Formula  Space group  Method  Remark  Result
K4Ra2SnAs4 (potassium radium tin arsenide)  Pna2_1, #33  r2SCAN+rVV10  -  conventional cell volume 1570 Å³; number of formula units Z 4; volume per atom 35.69 Å³
Fe4BiAs  Imma  PET-OMat-S (machine-learned potential)  -  volume of the unit cell 383.1 Å³; number of formula units Z 4
BaSiSe3  Pnma  r2SCAN  -  unit cell volume (Z = 4) 563.4 Å³
Ta3N5 (tantalum nitride)  Cmcm, #63  r2SCANh  -  unit-cell volume 407.0 Å³; number of formula units Z 4
Ca6MgPt3  P63mc  PBE  -  unit cell volume (Z = 2) 548.8 Å³
MgSnF4 (magnesium tin fluoride)  C2, #5  r2SCAN+rVV10  -  unit-cell volume 327.6 Å³; number of atoms in the cell 24
Pt-In compound Pt3In2  P6_3/mmc, #194  PBEsol  -  unit cell volume (20 atoms) 370.5 Å³; volume per atom 18.53 Å³
SiAsH  Pm, #6  r2SCAN+rVV10  -  unit cell volume 104.1 Å³; number of atoms in the cell 6
La-Au-Zn-Al compound La4AuZn2Al  C2/m, #12  PET-OMAD-S (machine-learned potential)  doubtful: this method may have relaxed the cell to another structure than the given one  unit cell volume 1219 Å³; number of atoms in the cell 48
Mg-Au-Ga compound MgAuGa  P-62m, #189  r2SCAN  -  conventional cell volume 159.1 Å³; number of atoms in the cell 9
PdPtGeSi  Pmn2_1, #31  PBE  -  unit cell volume 129.0 Å³; number of formula units Z 2
Sn2Si2CGe3  R3m, #160  GFN1-xTB (tight binding)  -  unit-cell volume (hexagonal axes, 24 atoms) 519.1 Å³
Sn2GeSi7  R3m  PET-OMAD-S (machine-learned potential)  -  unit cell volume (hexagonal axes, 30 atoms) 686.0 Å³
ScCu4In  F-43m  r2SCAN  -  conventional cell volume 345.1 Å³; number of formula units Z 4; volume per atom 14.38 Å³
SrBi2O6 (strontium bismuth oxide)  P-31m, #162  vdW-DF2  -  unit cell volume (Z = 1) 156.2 Å³
Sc-Zr-Ni-Sn compound Sc3Zr2Ni5Sn5  Imm2, #44  r2SCAN  -  unit-cell volume (30 atoms) 575.4 Å³